Calculated properties

| Compound | Space group | System | Functional | Remark | Result |
|---|---|---|---|---|---|
| ScFe22B6 | Fm-3m | - | r2SCAN | - | energy above the ground-state hull 65 meV per atom; cohesive energy per atom 5.09 eV per atom; DOS at E_F 0.46 per eV per atom; band value of the electronic specific heat coefficient 31.3 mJ/(mol K²); ρ 7.20 g/cm³ |
| Mg4HfPt5 | No. 123 | - | r2SCAN | - | cohesive energy per atom 5.09 eV per atom; DOS at E_F 0.39 per eV per atom; band value of the electronic specific heat coefficient 9.1 mJ/(mol K²); ρ 12.88 g/cm³; heat of formation with spin-orbit effects included -0.897 eV per atom |
| YZr2Ir2In3 | No. 38 | - | r2SCAN | - | energy above the ground-state hull 39 meV per atom; cohesive energy per atom 5.34 eV per atom; DOS at E_F 0.55 per eV per atom; band value of the electronic specific heat coefficient 10.32 mJ/(mol K²); ρ 9.88 g/cm³; heat of formation with spin-orbit effects included -0.721 eV per atom |
| C15 NbCr2 | Fd-3m | +2% uniaxial strain along [110] | PBEsol+DMFT | - | linear specific heat coefficient γ 10.332 mJ/(mol K²) |
| cadmium phosphorus triselenide (Cd2P2Se6) | No. 148 | - | r²SCAN+rVV10 | - | phonon entropy S_ph(50 K) 62 J/(mol K); phonon entropy S_ph(100 K) 152 J/(mol K); phonon entropy S_ph(200 K) 283 J/(mol K); phonon entropy S_ph(298 K) 372 J/(mol K); phonon entropy S_ph(600 K) 538 J/(mol K); phonon entropy S_ph(1000 K) 664 J/(mol K) |
| V2TiReS8 | No. 6 | - | PBEsol+DMFT | - | linear specific heat coefficient γ 7.50 mJ/(mol K²) |
| amorphous Ge32Sn14S54 | - | - | r²SCAN+rVV10 | a learned potential made the glass | vibrational entropy at 300 K 4.21 k_B per atom; zero-point energy 34.4 meV per atom |
| RuIrCo | P3m1 | - | PBEsol+DMFT | - | linear specific heat coefficient γ 19.455 mJ/(mol K²) |
| MgRuCoSi | F-43m | - | PBEsol+DMFT | - | linear specific heat coefficient γ 4.040 mJ/(mol K²) |
| LaSc2In2N5 | No. 12 | - | PET-OMAD-S (machine-learned potential) | - | softest optical mode frequency at q = 0 (negative if unstable) 55.99 cm^-1; mean coefficient of linear thermal expansion at T = 300 K 20.72 10⁻⁶/K; mean Gruneisen parameter ⟨γ⟩ (300 K) 3.409; C_P(T = 300 K) 221.1 J/(mol K); S at 298.15 K 235.2 J/(mol K) |
| Ti6GeN | No. 166 | - | r2SCAN | - | energy above the ground-state hull 84 meV per atom; cohesive energy per atom 5.31 eV per atom; DOS at E_F 0.44 per eV per atom; band value of the electronic specific heat coefficient 8.32 mJ/(mol K²); ρ 5.10 g/cm³ |
| CaMg3O4 | No. 47 | - | r2SCAN | - | phonon entropy S_ph(50 K) 1.6 J/(mol K); phonon entropy S_ph(100 K) 18.4 J/(mol K); phonon entropy S_ph(200 K) 76.0 J/(mol K); phonon entropy S_ph(298 K) 132.0 J/(mol K); phonon entropy S_ph(600 K) 252.8 J/(mol K); phonon entropy S_ph(1000 K) 351.2 J/(mol K) |